Computed values

With r²SCAN, we obtain for Cu3LaS3 (P-31m, #162) (T = 300 K) a phononic part of the thermal conductivity of 1.5 W/(m K), an isotopically pure lattice thermal conductivity of 1.5 W/(m K), a lattice thermal conductivity of a polycrystal with 100 nm grains of 1.2 W/(m K), a thermal diffusivity of the lattice of 0.75 mm²/s, an isochoric heat capacity per unit volume of 2.06 MJ/(m³ K) and a specific-heat-weighted anharmonic phonon linewidth in percent of frequency of 4.7.
With BEEF-vdW, we obtain for AuTa (P4/mmm, #123) a V/N of 18 A^3/atom.
With r2SCAN+D3(BJ), we obtain for a 2D form of O3SnZn (R3m, #160) (2 monolayers) a cleavage energy Ecl of 0.6 J m⁻².
Calculations on CaI6MgPb (P312, #149) with r2SCAN+rVV10 yield a shear modulus G of 8 GPa and a Young's modulus E of 20 GPa.
Calculations on AlCu (P21/m, #11) with r²SCAN yield a bulk modulus B0 of 121 GPa.
Calculations on OS5SbScZn2 (P1, #1) with r²SCAN yield a mean S–neighbor distance (3 nearest neighbors) of 2.471 Å.
Calculations on Na4O6SbSc (C2, #5) (T = 300 K) with r²SCAN yield a phononic part of the thermal conductivity of 5.3 W/(m K), an isotopically pure lattice thermal conductivity of 5.3 W/(m K), a lattice thermal conductivity of a polycrystal with 100 nm grains of 3.6 W/(m K), a thermal diffusivity of the lattice of 1.9 mm²/s, an isochoric heat capacity per unit volume of 2.79 MJ/(m³ K) and a specific-heat-weighted anharmonic phonon linewidth in percent of frequency of 2.1.
Calculations on a crystalline Ir electrode on Al2O3, with 4.5 O/nm² at the interface with r2SCAN with HSE06 band edges (remark: a learned potential made the glass; doubtful) yield a ΦBp of 2.793 eV.
Calculations on Li3Ca2PaS6 (C2/m) with r²SCAN yield an energy above hull (E_hull) of 0.0 meV atom⁻¹, a cohesive energy of 4.70 eV atom⁻¹, a ρ of 3.47 g/cm^3 and a spin-orbit-corrected formation energy per atom of -1.955 eV atom⁻¹.
With r2SCAN with HSE06 band edges, we obtain for Al_Sn in ilmenite-type MgO3Sn (remark: further charges may be stable) a (1-/0) defect level above the top of the valence band of 1.82 eV and a (1-/0) defect level below the bottom of the conduction band of 2.69 eV.
With r²SCAN, we obtain for Mg2IrTcO6 (Pc) a V/N of 10 A^3/atom.
Calculations on electron transport in AlPS2Se2 (P222, #16) with r2SCAN+SOC yield a maximum S²σ/τ at 300 K of 5.7 ×10¹⁰ W/(m K² s), a maximum S²σ/τ at 600 K of 13 ×10¹⁰ W/(m K² s) and a maximum S²σ/τ at 900 K of 17 ×10¹⁰ W/(m K² s).
Calculations on Rb6S7Sn2 (P212121, #19) with r2SCAN+rVV10 yield an occupied S 3p band centre relative to the VBM of -1.05 eV.
Calculations on CeCsTe2 (R-3m, #166) with r2SCAN+rVV10 shifted to the HSE06 gap yield a long-wavelength refractive index of 2.26, an optical dielectric constant of 5.12, an index of refraction at 589 nm of 2.40, a Δn(λ → ∞) of 0.097, a birefringence value (Δn) at λ = 589 nm of 0.138 and an optical absorption edge at 1 μm⁻¹ (direct transitions only) of 3.43 eV.
Calculations on SrAuO2 (C2/m) (gap: HSE06, wavelength: 589, thickness: 500) with r2SCAN with independent particles and HSE06's gap, at long wavelengths yield an index of refraction n(λ → ∞) at the independent-particle level of 2.30 and a long-wavelength birefringence in the independent-particle approximation of 0.343.
Calculations on AlNi2SbZr2 (I-42d, #122) with GAM yield a V/N of 18 A^3/atom.
With SevenNet-l3i5 (machine-learned potential), we obtain for v_Se^{0} (site 2 of 3) in Hf2S3Se3V (P1, #1) (36-site supercell, all Δμ = 0 relative to the elemental phases) (remark: doubtful: it includes the strain energy of another functional's geometry) a formation energy of 0.7 eV.
With r2SCAN+rVV10, we obtain for C16H12Cl2N4Zn (P-1, #2) a number of electrons in occupied 3d states per Zn atom of 10, an occupied Zn 3d band centre relative to the VBM of -5.11 eV, a number of electrons in occupied 2p states per C atom of 2.8, an occupied C 2p band centre relative to the VBM of -4.86 eV, a number of electrons in occupied 2p states per N atom of 3.6 and an occupied N 2p band centre relative to the VBM of -4.32 eV.
With r²SCAN, we obtain for Cu2MgZn4 (I4/mmm, #139) a reflectivity for light of wavelength 450 nm of 68 %, a reflectivity for light of wavelength 550 nm of 71 %, a reflectivity for light of wavelength 633 nm of 77 % and a reflectivity for light of wavelength 650 nm of 77 %.
With r2SCAN+rVV10, we obtain for As2Ni4Zr (P42/mnm, #136) an E_f of -0.6 eV atom⁻¹.
With HSE, we obtain for the Hf_Zr–Ti_Zr complex in m-O2Zr a M_tot (q = +1) of 1 μB, a M_tot (q = 0) of 0 μB, a M_tot (q = -1) of 1 μB and a M_tot (q = -2) of 2 μB.
Experiment gives Sc2Se3 (Fddd) a band gap of 2.13 eV. With HSE, we obtain for Sc2Se3 (Fddd) a computed band-gap energy of 1.5 eV.
With r2SCAN+U, we obtain for HfMgO6V2 (P1, #1) a hydrostatic pressure coefficient of the energy gap of -6.1 meV/GPa, a computed ∂Eg/∂(ln V) of 1.17 eV, a computed direct-gap volume deformation potential aV of 1.44 eV, a volume scaling exponent of the magnetic moment of 0.23 and a hydrostatic bulk modulus of 190 GPa.
With r²SCAN, we obtain for Ag2Ba4O (P21/m, #11) an E_f of -0.9 eV atom⁻¹.